Formula; Space group; Theory; Remark; Result
HfNNbO3; P21; HSE06; -; "calculated least direct gap 3.94 eV; calculated band gap with spin-orbit coupling 3.77 eV; density 8.29 g/cm³; energy above competing phases 59 meV/atom"
C8H7BrO2; P21; HSE06; -; "calculated least direct gap 4.05 eV; calculated band gap with spin-orbit coupling 3.76 eV"
YScCr2O6; R3; HSE06; -; calculated least direct gap 4.68 eV
F2O2Rb2; P21/c; HSE06; -; calculated least direct gap 3.61 eV
CoF6Ti; R-3; r²SCAN+U; -; calculated least direct gap 3.06 eV
C20H30Se; C2; HSE06; -; "calculated least direct gap 4.80 eV; calculated band gap with spin-orbit coupling 4.77 eV"
ordered Cs0.75K0.25H; Cmmm; HSE06; -; "calculated least direct gap 3.02 eV; calculated band gap with spin-orbit coupling 3.01 eV"
Ho2PoS2; Immm; HSE06+D3; 4f levels left out; "calculated least direct gap 2.41 eV; calculated band gap with spin-orbit coupling 1.69 eV"
F6SnTi; C2/m; HSE06; -; "calculated least direct gap 3.86 eV; calculated band gap with spin-orbit coupling 3.79 eV; calculated least direct gap with spin-orbit coupling 3.85 eV"
Cs3Ga3V4O16; P-1; HSE06; -; "calculated least direct gap 4.46 eV; calculated band gap with spin-orbit coupling 4.40 eV"
Al2Be3C3; R-3m; HSE06; -; calculated least direct gap 2.77 eV
PbBi2Po2S2; R-3m; HSE06; -; "calculated least direct gap 0.52 eV; calculated band gap with spin-orbit coupling 0.08 eV; calculated least direct gap with spin-orbit coupling 0.18 eV"